First-principles data

- C3H3N3 [R-3c]: r2SCAN+rVV10 unit-cell volume (hexagonal axes, 54 atoms) 530.8 Å³
- LaCoIn5 [P4/mmm]: MACE-MPA-0 (machine-learned potential) cell volume V 167.1 Å³, number of atoms in the cell 7
- yttrium vanadium bismuth oxide (Y2VBiO8) [I-4m2]: PET-OMAD-S (machine-learned potential) unit-cell volume (Z = 2) 344.0 Å³
- titanium manganese arsenide (TiMnAs) [P-62m]: r2SCAN+rVV10 cell volume (Z = 3) 130.6 Å³